Simulation summary

formula	symmetry	method	remark	ΔHf [eV/atom]
Cu6AsSe2	C2/c, monoclinic	r²SCAN	-	-0.04
ordered Hf0.2Zr0.8Zn	P4/mmm, tetragonal	LDA	doubtful: it includes the strain energy of another functional's geometry	-0.27